{"formula": "hexagonal AlGaTe2", "sg": "P-6m2, #187", "case": "at T = 600 K", "xc": "r2SCAN+rVV10", "ω at 50% κph accumulation [cm-1]": 50, "ω at 90% κph accumulation [cm-1]": 83}
{"formula": "trigonal EuO6SbSn", "sg": "P312, #149", "case": "at T = 300 K", "xc": "r²SCAN", "ω at 50% κph accumulation [cm-1]": 70, "ω at 90% κph accumulation [cm-1]": 204}
{"formula": "tetragonal CoK4O4", "sg": "P42/nmc, #137", "case": "at T = 300 K", "xc": "r2SCAN+U", "ω at 50% κph accumulation [cm-1]": 42, "ω at 90% κph accumulation [cm-1]": 136}
{"formula": "trigonal MgMnO6Te", "sg": "P312, #149", "case": "at T = 300 K", "xc": "r2SCAN+U", "ω at 50% κph accumulation [cm-1]": 99, "ω at 90% κph accumulation [cm-1]": 190}
{"formula": "columbite Nb2NiO6", "case": "at T = 300 K", "xc": "r2SCAN+U", "ω at 50% κph accumulation [cm-1]": 69, "ω at 90% κph accumulation [cm-1]": 196}
{"formula": "chalcopyrite As2BeSi", "sg": "I-42d, #122", "case": "at T = 600 K", "xc": "r²SCAN", "ω at 50% κph accumulation [cm-1]": 83, "ω at 90% κph accumulation [cm-1]": 147}
{"formula": "AgZn2MnSe4", "sg": "I-42m", "case": "at 300 K", "xc": "r²SCAN", "ω at 50% κph accumulation [cm-1]": 24, "ω at 90% κph accumulation [cm-1]": 88}
{"formula": "Mo2C", "sg": "P-31m", "case": "at 600 K", "xc": "r²SCAN", "ω at 50% κph accumulation [cm-1]": 104, "ω at 90% κph accumulation [cm-1]": 210}
{"formula": "trigonal Ba3Se2Te", "sg": "P-3m1, #164", "case": "at T = 300 K", "xc": "r2SCAN+rVV10", "ω at 50% κph accumulation [cm-1]": 52, "ω at 90% κph accumulation [cm-1]": 88}
{"formula": "tetragonal Cs2H4Mg", "sg": "I4/mmm, #139", "case": "at T = 300 K", "xc": "r²SCAN", "ω at 50% κph accumulation [cm-1]": 44, "ω at 90% κph accumulation [cm-1]": 75}
{"formula": "cubic As2Sr4Te", "sg": "Fd-3m, #227", "case": "at T = 300 K", "xc": "r2SCAN+rVV10", "ω at 50% κph accumulation [cm-1]": 30, "ω at 90% κph accumulation [cm-1]": 88}
{"formula": "CaZrO3", "sg": "R-3", "case": "at 600 K", "xc": "r²SCAN", "ω at 50% κph accumulation [cm-1]": 70, "ω at 90% κph accumulation [cm-1]": 217}
{"formula": "triclinic F2MnO8P2V", "sg": "P-1, #2", "case": "at T = 600 K", "xc": "r2SCAN+U", "ω at 50% κph accumulation [cm-1]": 80, "ω at 90% κph accumulation [cm-1]": 404}
{"formula": "tetragonal FeMg30O32Zn", "sg": "P4/mmm, #123", "case": "at T = 300 K", "xc": "r2SCAN+U", "ω at 50% κph accumulation [cm-1]": 70, "ω at 90% κph accumulation [cm-1]": 324}
{"formula": "rhombohedral Mn2O6SnZr", "sg": "R3, #146", "case": "at T = 300 K", "xc": "r2SCAN+U", "ω at 50% κph accumulation [cm-1]": 65, "ω at 90% κph accumulation [cm-1]": 181}
{"formula": "tetragonal Cs2O9V4", "sg": "P42/m, #84", "case": "at T = 300 K", "xc": "r2SCAN+U", "ω at 50% κph accumulation [cm-1]": 72, "ω at 90% κph accumulation [cm-1]": 494}